cesium cobalt titanium oxide (CsCoTi2O6) (P-31m); r2SCAN; magnetic moment 0.00 μB per formula unit
CsK2Sc9Te12 (P-31m); r2SCAN+rVV10; magnetic moment 0.00 μB per formula unit
scandium hafnium nitride (ScHfN2) (P63/mmc); r2SCAN (remark: the magnetic order is undecided); magnetic moment 0.21 μB per formula unit
thorium rhodium phosphide (ThRhP) (P-3m1); r2SCAN; magnetic moment 0.00 μB per formula unit
lithium chromium vanadium oxide (LiCrVO3) (Imm2); r2SCAN; magnetic moment 0.49 μB per formula unit
D03 Fe3Al; LDA (remark: doubtful: the run may have ended in a false, metastable or unconverged electronic or spin state); magnetic moment 3.09 μB per formula unit
Co-In-Ni compound Co5In2Ni (R3m); PBEsol (remark: another spin order may be lower); magnetic moment 8.25 μB per formula unit
Co-Ni-Pt compound CoNiPt2 (P4/mmm); r2SCAN; magnetic moment 3.81 μB per formula unit
Rh-Co compound RhCo (R-3m); PBEsol (remark: not the ground state); magnetic moment 1.80 μB per formula unit
Cs2HgGeTe4 (C2/c); r2SCAN+rVV10; magnetic moment 0.00 μB per formula unit
LiInSe2 (Pna21); r2SCAN+rVV10; magnetic moment 0.00 μB per formula unit
Li-Ag-Cd compound LiAg6Cd (C2/m); r2SCAN; magnetic moment 0.00 μB per formula unit
MoFeP2 (P63/mmc); r2SCAN; magnetic moment 0.00 μB per formula unit
K5V2O6(O2)3 (P1); r2SCAN (remark: the magnetic order is undecided); magnetic moment 3.00 μB per formula unit
cobalt manganese sulfide (CoMn3S4) (Pm); r2SCAN; magnetic moment 2.0 μB per formula unit
zirconium nickel phosphide (ZrNiP) (I41md); r2SCAN+rVV10; magnetic moment 0.00 μB per formula unit